Simulation summary

crystal; symmetry; method; result
CGaHf₂; P6₃/mmc, hexagonal; HSE06; conventional cell volume (8 atoms) 130.6 Å³
Cr2FeZnN; P4/mmm; r2SCAN; "unit cell volume 59.20 Å³; number of atoms in the cell 5; volume per atom 11.84 Å³"
Ag₂BiKNa₃Sb; Pm, monoclinic; r2SCAN; conventional cell volume (Z = 1) 232.0 Å³
HfO₆Sr₂Ti; I4/m, tetragonal; SevenNet-0+D3(BJ) (machine-learned potential); unit cell volume (20 atoms) 256.6 Å³
Au₂Hf₂PdPt₃; C222, orthorhombic; PBEsol; "cell volume V (Z = 2) 260.9 Å³; volume per atom 16.31 Å³"
K3Bi2V3O12; C2/c; r2SCAN; "conventional cell volume 1264 Å³; number of formula units Z 4"
Ge₃Si₄Sn; Pm, monoclinic; PET-OMAD-S (machine-learned potential); "volume of the unit cell 180.4 Å³; number of formula units Z 1"
L12 Pd₃Ti; -; AM05; "volume of the unit cell 57.61 Å³; number of atoms in the cell 4"
Ge₂PbSn₃Sr₃Zn₆; Fmm2, orthorhombic; r2SCAN; "conventional cell volume (Z = 4) 1416 Å³; volume per atom 23.60 Å³"
HfSi₈Ti₂Zr; Amm2, orthorhombic; PET-OMat-S (machine-learned potential); "volume of the conventional unit cell (24 atoms) 372.2 Å³; volume per atom 15.51 Å³"
Na2BeGeS4; I-4; r2SCAN; "conventional cell volume 331.2 Å³; number of formula units Z 2"
orthorhombic GeS; Pnma; vdW-DF-C09; "conventional cell volume 161.1 Å³; number of formula units Z 4"